Simulation summary

Task: estimate the DFT-r2SCAN result for wolframite-type NbO4Sc (P2/c).
Answer: root-mean-square displacement of Sc along one axis at 0 K 0.042 angstrom, root-mean-square displacement of Nb along one axis at 0 K 0.032 angstrom and root-mean-square displacement of O along one axis at 0 K 0.055 angstrom

Task: estimate the DFT-r2SCAN result for Cu3GeO4 (Pmn2_1).
Answer: root-mean-square displacement of Cu along one axis at 0 K 0.050 angstrom, root-mean-square displacement of Ge along one axis at 0 K 0.038 angstrom and root-mean-square displacement of O along one axis at 0 K 0.060 angstrom

Task: estimate the DFT-r2SCAN result for zinc blende AlN.
Answer: root-mean-square displacement of Al along one axis at 0 K 0.041 angstrom and root-mean-square displacement of N along one axis at 0 K 0.047 angstrom

Q: What does DFT-r2SCAN give for Ti7TaN8 (Fm-3m)?
A: The root-mean-square displacement of Ti along one axis at 0 K is 0.040 angstrom, the root-mean-square displacement of Ta along one axis at 0 K is 0.027 angstrom and the root-mean-square displacement of N along one axis at 0 K is 0.049 angstrom.

Task: estimate the DFT-r2SCAN result for Ca3In2P4 (Pnnm).
Answer: root-mean-square displacement of Ca along one axis at 0 K 0.055 angstrom, root-mean-square displacement of In along one axis at 0 K 0.039 angstrom and root-mean-square displacement of P along one axis at 0 K 0.052 angstrom

Q: What does DFT-r2SCAN give for MoRu3 (P6_3/mmc)?
A: The root-mean-square displacement of Mo along one axis at 0 K is 0.033 angstrom and the root-mean-square displacement of Ru along one axis at 0 K is 0.031 angstrom.

Task: estimate the DFT-r2SCAN result for Cu2O8Sr5 (I4/mmm).
Answer: root-mean-square displacement of Sr along one axis at 0 K 0.040 angstrom, root-mean-square displacement of Cu along one axis at 0 K 0.037 angstrom and root-mean-square displacement of O along one axis at 0 K 0.057 angstrom

Task: estimate the DFT-r2SCAN result for FeGe3Pr (I4mm).
Answer: root-mean-square displacement of Pr along one axis at 0 K 0.036 angstrom, root-mean-square displacement of Fe along one axis at 0 K 0.039 angstrom and root-mean-square displacement of Ge along one axis at 0 K 0.043 angstrom